Simulation summary

compound  symmetry  case  method  remark  result
Ca4TlPb3  P4/mmm  -  r²SCAN, from the optical spectrum  -  plasma energy of the free electrons 6.39 eV
ordered AlP0.25As0.25Sb0.5  Amm2  lattice parameters set to Ga4PAsSb2 values  DFT (PBEsol)  -  calculated smallest direct gap 0.573 eV
SmP5O14  P21/c  -  r2SCAN meta-GGA  -  formation energy -2.5 eV/atom
MgCl2 (0001) [P-3m1] grown on RuSb2 (110) [Pnnm]  -  -  r²SCAN+rVV10  -  work of separation 0.208 J/m²; shortest distance across 3.57 Å; interface dipole -0.145 eV
non-crystalline Ta0.72Ga0.17Hf0.11O2.275  -  -  r²SCAN+rVV10  a learned potential made the glass  density 7.374 g/cm³; Young's modulus 93.555 GPa; mean coordination of the cations 5.571; mean bond length 1.975 Å; formation energy -2.951 eV/atom
Mg2FeIr5Si2  P4/mbm  -  r2SCAN meta-GGA  -  states at the Fermi level 0.25 per eV per atom
K6NiCl8  Fm-3m  -  r²SCAN+U+rVV10  -  formation energy -2.0 eV/atom
Bi2O2S  C2/c  -  r²SCAN shifted to the HSE06 gap  -  refractive index at long wavelengths 2.79; electronic permittivity 7.80; refractive index at 589 nm 3.21; birefringence at long wavelengths 0.370; birefringence at 589 nm 0.768; onset of direct absorption at 1 per μm 2.24 eV